crystal; space group; method; remark; result
Pb7SSe5Te; R3m, rhombohedral; PET-OMat-S (machine-learned potential); -; "volume of the conventional unit cell (hexagonal axes, Z = 3) 1274 Å³; volume per atom 30.32 Å³"
perovskite-type Mn4C; -; SevenNet-l3i5 (machine-learned potential); -; "volume of the conventional unit cell 53.35 Å³; number of formula units Z 1"
Fr2LiInAs2; Ibam, orthorhombic; r2SCAN+rVV10; -; "volume of the conventional unit cell 765.4 Å³; number of atoms in the cell 24"
CeGa; Cmcm, orthorhombic; DFT-r2SCAN; doubtful: the cell isn't fully relaxed; volume of the conventional unit cell (8 atoms) 209.6 Å³